Calculated properties

With r²SCAN with HSE06 band edges, we obtain for Sb on Mg's site in Ba3MgSb2O9 (P63/mmc) (remark: further charges may be stable) a zero phonon line (hole capture at charge +1) of 2.54 eV, a relaxation energy (hole capture at charge +1) of 0.97 eV, a mean phonon energy (hole capture at charge +1) of 75 meV, a lower bound on the Huang Rhys factor (hole capture at charge +1) of 12.9, a classical barrier to nonradiative capture (hole capture at charge +1) of 0.64 eV and an emission peak if radiative (hole capture at charge +1) of 1.58 eV.

Calculations on a F vacancy in Ba5V3O12F apatite with r²SCAN with HSE06 band edges yield a zero phonon line (hole capture at charge 0) of 4.55 eV, a relaxation energy (hole capture at charge 0) of 0.70 eV, a mean phonon energy (hole capture at charge 0) of 42 meV, a lower bound on the Huang Rhys factor (hole capture at charge 0) of 16.7, a classical barrier to nonradiative capture (hole capture at charge 0) of 5.35 eV and an emission peak if radiative (hole capture at charge 0) of 3.86 eV.

Calculations on an O vacancy in Sr2GaNbO6 (I4/m, tetragonal) (site 4e at 0 0 0.25) with r²SCAN with HSE06 band edges (remark: further charges may be stable) yield a zero phonon line (hole capture at charge 0) of 3.45 eV, a relaxation energy (hole capture at charge 0) of 1.62 eV, a mean phonon energy (hole capture at charge 0) of 44 meV, a lower bound on the Huang Rhys factor (hole capture at charge 0) of 37.3, a classical barrier to nonradiative capture (hole capture at charge 0) of 0.51 eV and an emission peak if radiative (hole capture at charge 0) of 1.83 eV.

With r²SCAN with HSE06 band edges, we obtain for O on F's site in Ag2TiF6 (P42/mnm) (site 8j at 0.32 0.32 0.37) (remark: further charges may be stable) a zero phonon line (electron capture at charge 0) of 2.30 eV, a relaxation energy (electron capture at charge 0) of 0.96 eV, a mean phonon energy (electron capture at charge 0) of 53 meV, a classical barrier to nonradiative capture (electron capture at charge 0) of 0.47 eV, an emission peak if radiative (electron capture at charge 0) of 1.34 eV and an emission width at 300 K (electron capture at charge 0) of 0.60 eV.

With r²SCAN+rVV10 with HSE06 band edges, we obtain for a Se-on-W antisite in WMoSe4 (Cmm2, orthorhombic) (remark: further charges may be stable) a zero phonon line (electron capture at charge 0) of 0.77 eV, a relaxation energy (electron capture at charge 0) of 0.14 eV, a mean phonon energy (electron capture at charge 0) of 14 meV, a classical barrier to nonradiative capture (electron capture at charge 0) of 0.75 eV, an emission peak if radiative (electron capture at charge 0) of 0.64 eV and an emission width at 300 K (electron capture at charge 0) of 0.20 eV.

With r²SCAN with HSE06 band edges, we obtain for a N vacancy in Mg4ZrN4 (P-1, triclinic) (site 2i at 0.02 0.32 0.88) (remark: further charges may be stable) a zero phonon line (hole capture at charge +1) of 1.26 eV, a relaxation energy (hole capture at charge +1) of 0.69 eV, a mean phonon energy (hole capture at charge +1) of 44 meV, a classical barrier to nonradiative capture (hole capture at charge +1) of 0.12 eV, an emission peak if radiative (hole capture at charge +1) of 0.57 eV and an emission width at 300 K (hole capture at charge +1) of 0.50 eV.

With r²SCAN+rVV10 with HSE06 band edges, we obtain for Sb at the Sn position in SnGeS3 (P2_1/c, monoclinic) (remark: further charges may be stable) a zero phonon line (electron capture at charge -2) of 1.10 eV, a relaxation energy (electron capture at charge -2) of 0.65 eV, a mean phonon energy (electron capture at charge -2) of 23 meV, a lower bound on the Huang Rhys factor (electron capture at charge -2) of 27.8 and a classical barrier to nonradiative capture (electron capture at charge -2) of 0.08 eV.

Calculations on F at the Se position in CdZnSe2 (P-4m2, tetragonal) with r²SCAN+rVV10 with HSE06 band edges yield a zero phonon line (hole capture at charge -1) of 1.23 eV, a relaxation energy (hole capture at charge -1) of 0.53 eV, a mean phonon energy (hole capture at charge -1) of 18 meV, a lower bound on the Huang Rhys factor (hole capture at charge -1) of 28.5, a classical barrier to nonradiative capture (hole capture at charge -1) of 0.23 eV and an emission peak if radiative (hole capture at charge -1) of 0.70 eV.